Computed values

Cs6K6As2Te3 in R-3m by DFT (PBE) → conventional cell volume (hexagonal axes, Z = 3) 2569 Å³
trigonal WMoS2Se2 in P3m1 by GFN1-xTB (tight binding) → unit cell volume 109.9 Å³, number of formula units Z 1
orthorhombic Zr3Mo in Immm by DFT (PBEsol) → conventional cell volume 161.6 Å³, number of formula units Z 2
La2O3 in Pnma by HSE06 hybrid DFT → unit cell volume 315.6 Å³, number of atoms in the cell 20
hexagonal NaICl2 in P63/mmc by r2SCAN meta-GGA → cell volume V (Z = 2) 256.7 Å³, volume per atom 32.09 Å³
trigonal Pb2SnHf3O9 in P-3m1 by SevenNet-0 (machine-learned potential) → unit cell volume (15 atoms) 215.3 Å³
monoclinic Cu6ZnSn in P21/m by r2SCAN meta-GGA → volume of the unit cell 1037 Å³, number of atoms in the cell 80
tetragonal HgCd2SeTe2 in I-4m2 by DFT (PBE) → unit cell volume 412.1 Å³, number of atoms in the cell 12, volume per atom 34.34 Å³
La3Sn4 in Cmcm by DFT (PBEsol) → conventional cell volume 839.7 Å³, number of formula units Z 4
orthorhombic In2TeP in Ama2 by WC → unit cell volume 845.9 Å³, number of atoms in the cell 32
rhombohedral Ti2SiN in R-3m by rVV10 → unit cell volume (hexagonal axes) 154.2 Å³, number of atoms in the cell 12
tetragonal Al8Si in I4/mmm by r2SCAN meta-GGA → volume of the unit cell (18 atoms) 281.1 Å³
rhombohedral MgHfO3 in R-3 by r²SCANh → cell volume V (hexagonal axes, Z = 6) 342.0 Å³
tetragonal CoRh3Zn2 in P4/mmm by r2SCAN meta-GGA → volume of the conventional unit cell 79.38 Å³, number of atoms in the cell 6
monoclinic Y8C4Bi in C2/m by r2SCAN meta-GGA → conventional cell volume 584.2 Å³, number of atoms in the cell 26, volume per atom 22.47 Å³
Nb6Mg3Ag in Amm2 by r2SCAN meta-GGA → unit cell volume 378.4 Å³, number of atoms in the cell 20, volume per atom 18.92 Å³
monoclinic HgCd(SH)SCl in P21/m by HSE06+D3 → unit cell volume 269.5 Å³, number of formula units Z 2
orthorhombic K2MnGe2O6 in C2221 by PBE+U → volume of the conventional unit cell (Z = 4) 743.2 Å³
P2S6Br2 in Aea2 by r²SCAN+D4 → unit cell volume 1296 Å³, number of atoms in the cell 40, volume per atom 32.39 Å³
tetragonal AgGa3Al12 in P4/mmm by r2SCAN meta-GGA → volume of the unit cell 267.2 Å³, number of formula units Z 1
orthorhombic Li2HfWN4 in Pmn21 by r2SCAN meta-GGA → cell volume (Z = 2) 190.4 Å³
cubic Sr6ZrO8 in Fm-3m by r²SCAN+rVV10 → volume of the conventional unit cell 1033 Å³, number of atoms in the cell 60, volume per atom 17.22 Å³
orthorhombic NbCrB2 in Amm2 by DFT (PBEsol) → cell volume (Z = 2) 77.95 Å³, volume per atom 9.744 Å³
rhombohedral Ag2HfCl6 in R-3 by rev-vdW-DF2 → cell volume V (hexagonal axes, 27 atoms) 646.4 Å³